DFT results

Calculations on Ag3ZnGa12 [P4/mmm] with DFT (r2SCAN) yield an interband ε_2 at 3 eV of 6.7 and an interband ε_2 at 5 eV of 2.1.
With r2SCAN+SOC, we obtain for the (001) surface of Y3Au4Ga2 [C2/m] (7.7 Å film) (remark: doubtful: it includes the strain energy of another functional's geometry) a γ_surf of 1.1 J/m².
Calculations on Zn2CoTeO6 [C2/c, #15] with r2SCAN+U shifted to the HSE06 gap yield a refractive index at 589 nm normal to the bc plane of 1.98, a b-axis refractive index at 589 nm of 2.03 and a n_c(589 nm) of 2.04.
With DFT (r2SCAN), we obtain for the La-Sc-Ag compound La5ScAg6 [Immm, #71] a K_0 of 55 GPa.